Computed values

r²SCAN run on monoclinic Cu2 Pd5 Ti5 (C2/m, #12) finished: permittivity at 633 nm (ε1) = 2.8, permittivity at 633 nm (ε2) = 21